First-principles data

[SevenNet-l3i5 (machine-learned potential)] tetragonal MnSi2 (manganese disilicide) (P4/mmm): volume of the unit cell = 38.95 Å³, number of atoms in the cell = 3
[r2SCAN] hexagonal AlTa4C3 (P6_3/mmc): cell volume (16 atoms) = 204.5 Å³
[r2SCAN+U] monoclinic V6BaO16 (Cm): unit-cell volume = 829.8 Å³, number of atoms in the cell = 46, volume per atom = 18.04 Å³
[r2SCAN+rVV10] orthorhombic Bi4Eu3S9 (Pnma): unit cell volume = 1609 Å³, number of formula units Z = 4, volume per atom = 25.14 Å³
[r2SCAN+rVV10] orthorhombic SrTe3 (Pnma): cell volume V = 594.9 Å³, number of formula units Z = 4
[PET-MAD-S 1.6 (machine-learned potential)] rhombohedral Cu2AgBa2 (R-3m): cell volume (hexagonal axes) = 505.5 Å³, number of atoms in the cell = 15, volume per atom = 33.70 Å³
[r2SCAN] AcRhAsO (P4/nmm): cell volume V = 156.6 Å³, number of atoms in the cell = 8
[r2SCAN] tetragonal AlCoPt2 (P4/mmm): unit cell volume (4 atoms) = 55.33 Å³